First-principles data

Within optB88-vdW, neutral Sn on the Se site (site 3 of 5) in HfSn₃S₃Se₅ in #156 (supercell of 36 atoms) is found to have a calculated HOMO-LUMO gap of 0.000 eV. Within PBEsol, ZrPtSi in #157 is found to have a calculated HOMO-LUMO gap of 0.000 eV. Si substituting for P in FePSe in P21/c (1 in 12) was studied in r²SCAN+rVV10, where its calculated HOMO-LUMO gap equals 0.000 eV. Within HSE06, a substitutional Ir impurity at the Pt site in HfPtSi in #62 (1 out of 8) is found to have a calculated HOMO-LUMO gap of 0.000 eV. Within HSE06, Sb substituting for Sn (next to 4 S and 2 Se) in ZrSnS3Se in C2/m (1 in 4) is found to have a calculated HOMO-LUMO gap of 0.000 eV. Within PBEsol, a substitutional As impurity at the Ge site (site 4 of 6) in ordered Ge₀.₇₅Si₀.₂₅ in #11 (1 out of 24) is found to have a calculated HOMO-LUMO gap of 0.000 eV. Neutral interstitial Cl in RbLiTeCl₆ in #149 (supercell of 27 atoms) was studied in HSE06, where its calculated HOMO-LUMO gap equals 2.038 eV, its net spin magnetic moment per cell equals 1 μ_B and its maximum site-projected spin moment equals 0.646 μ_B. Within LDA, Si substituting for Se (site 1 of 3) in HfSe3 in P21/m (8.33% Si) is found to have a calculated HOMO-LUMO gap of 0.000 eV. Sn substituting for Al in TaFe2Al in P4/mmm (1 in 8) was studied in HSE06, where its calculated HOMO-LUMO gap equals 0.000 eV. pyrite-type palladium pernitride was studied in optB88-vdW, where its calculated HOMO-LUMO gap equals 0.000 eV. A substitutional As impurity at the Se site in chalcopyrite copper indium diselenide (1 out of 16) was studied in MS1, where its calculated HOMO-LUMO gap equals 0.000 eV.